Formula, Space group, System, Method, Theoretical band gap [eV]
PbGe3C2, "P3m1, No. 156", -2.25% (11-20) biaxial strain, HSE06, 0.00